r²SCAN gives PdI2Br in #5 a mass density of 5.64 g cm⁻³, an E_hull (compound itself excluded from the hull) of 26 meV/atom and a cohesion energy of 2.24 eV/atom.
r²SCAN gives AgHgBr3 in Cc a mass density of 5.75 g cm⁻³, an E_hull (compound itself excluded from the hull) of 32 meV/atom and a cohesion energy of 1.96 eV/atom.
r²SCAN gives Ba3Ir(CN)3 in #174 a mass density of 5.17 g cm⁻³, an E_hull (compound itself excluded from the hull) of 210 meV/atom, a cohesion energy of 5.62 eV/atom and a total density of states (TDOS) at EF of 0.40 per eV per atom.
r²SCAN gives ScNiAl in #62 a mass density of 4.59 g cm⁻³, an E_hull (compound itself excluded from the hull) of -15 meV/atom, a cohesion energy of 4.74 eV/atom and a total density of states (TDOS) at EF of 0.45 per eV per atom.
r2SCAN+rVV10 gives barium tetrafluorostannate (BaSnF4) in #129 a mass density of 5.49 g cm⁻³, an E_hull (compound itself excluded from the hull) of -40 meV/atom and a cohesion energy of 4.93 eV/atom. Experimentally, it has a density of 5.15 g/cm³ (tetragonal, X-ray density).
r²SCAN predicts that Rh2In9 in #14 has a mass density of 8.53 g cm⁻³, a cohesion energy of 3.24 eV/atom and a total density of states (TDOS) at EF of 0.30 per eV per atom.
r²SCAN gives Zr6O in P-31m a mass density of 6.53 g cm⁻³, an E_hull (compound itself excluded from the hull) of 15 meV/atom, a cohesion energy of 6.14 eV/atom and a total density of states (TDOS) at EF of 0.57 per eV per atom.
PBE predicts that akimotoite (MgSiO3) in R-3 has a mass density of 3.68 g cm⁻³, an E_hull (compound itself excluded from the hull) of 117 meV/atom and a cohesion energy of 5.77 eV/atom. Experiment gives MgSiO3 (R-3) a density of 3.8 g/cm³ (akimotoite).